## Ag2GaSbTe4 (Fmm2)
r²SCAN+rVV10 results
energy above hull: 99 meV/atom
cohesive energy: 2.88 eV/atom
states at Fermi level: 0.03 per eV per atom
unenhanced Sommerfeld coefficient: 0.56 mJ/(mol K²)
density: 6.03 g/cm³
formation energy with spin-orbit coupling: -0.100 eV/atom

## Zr3Zn11 (Immm)
ab initio molecular dynamics (r²SCAN, at a learned potential's melting point) results
heat of fusion by ab initio dynamics: 182 kJ/mol
change of volume on melting: 4.4 %
volume of the crystal at the calculated melting point, by ab initio dynamics: 16.69 Å³ per atom
density of the melt at the calculated melting point, by ab initio dynamics: 6.76 g/cm³
mean diffusion coefficient of the melt's atoms at the calculated melting point, by ab initio dynamics: 0.7 10⁻⁵ cm²/s
density of states at the Fermi level of the melt at the calculated melting point, by ab initio dynamics: 0.48 per eV and atom

## Ca2NiP2 (C2/m)
DFT-r2SCAN results
energy above hull: 47 meV/atom
cohesive energy: 4.21 eV/atom
states at Fermi level: 0.37 per eV per atom
unenhanced Sommerfeld coefficient: 4.40 mJ/(mol K²)
density: 3.40 g/cm³

## Nb2GeSi2As (P4mm)
a learned potential, harmonic, at constant volume, on a structure that the potential relaxed and DFT didn't results
harmonic heat capacity at 298 K by a learned potential: 132.0 J/(mol K)